First-principles data

compound & symmetry & theory & conventional cell volume (9 atoms) [Å³] \\
\hline
MoTcSi & P-62m & r2SCAN meta-GGA & 125.7 \\